Calculated properties

When Ba3Au3O (C2/m) is calculated with r²SCAN, the EFG Vzz (O) is 0.84 ×10²¹ V/m², the asymmetry parameter of the electric field gradient at O is 0.73, the O quadrupolar coupling constant CQ (absolute value) is 0.519 MHz and the highest-frequency O NQR line is 0.143 MHz.
We ran r²SCAN on LiScS2 (No. 166) and found that its B/G is 1.49, its longitudinal speed of sound is 6.44 km s⁻¹, its transverse speed of sound is 3.83 km s⁻¹, its mean sound speed is 4.24 km s⁻¹, its ΘD is 482 K and its κL,min is 1.1 W/m-K.